| Crystal | Space group | Theory | Electronic DOS at the Fermi energy [per eV per atom] |
|---|---|---|---|
| Y2Rh2Al | Immm | r2SCAN | 0.50 |
| NiCu₂Au₂ | C2/m, no. 12 | r2SCAN | 0.44 |
| Nd₂BiN | P4/nmm, no. 129 | r2SCAN+rVV10 | 0.12 |
| MgRhCuAu | F4̄3m, no. 216 | r2SCAN | 0.22 |
| LaBi₂O₄Se | P4/mmm, no. 123 | r2SCAN | 0.18 |
| LaRhP | I4₁md, no. 109 | r2SCAN | 0.49 |
| CeYbSe3 | Cmcm | r2SCAN+rVV10 | 1.63 |
| Ti₃PdO | I4/mcm, no. 140 | r2SCAN | 0.67 |
| Pd₂AlSn | P4/mmm, no. 123 | r2SCAN | 0.25 |
| La₂Nb₂N₅ | C2/m, no. 12 | r2SCAN | 0.17 |
| CsCl-type cobalt monosilicide | - | r2SCAN | 0.29 |
| Y8GeAs3Te3 | R-3m | r2SCAN+rVV10 | 0.41 |
| MnRhSn₄ | I422, no. 97 | r2SCAN | 0.32 |
| La₁₂ScCo₇ | R3̄, no. 148 | r2SCAN | 0.89 |
| Zr5MnZn4 | P4/mmm | r2SCAN | 0.49 |
| NdAg2In | Fm-3m | r2SCAN | 0.32 |
| Zr₈Pd₃In | P4/mmm, no. 123 | r2SCAN | 0.73 |
| Ca2Pd5Au5 | Pmmm | r2SCAN | 0.34 |
| Mg5Ga3 | I4/mcm | r2SCAN | 0.33 |
| SrCo₄Si₆ | I4̄2m, no. 121 | r2SCAN | 0.36 |
| LiVPt6 | P4/mmm | r2SCAN | 0.84 |
| Ba₂LaSe₃ | P3̄m1, no. 164 | r2SCAN+rVV10 | 0.31 |
| Ti2PdAu | P4/mmm | r2SCAN | 0.81 |
| SrMgPdGa₂ | Imm2, no. 44 | r2SCAN | 0.51 |